Simulation summary

CdPb2S2Se2Sn (Pm, #6), (100)-plane biaxial strain: +1.6%; DFT (r2SCAN); maximum distance from Pb to its first-shell neighbors: 3.343 Å; (100) out-of-plane strain: -1.280 %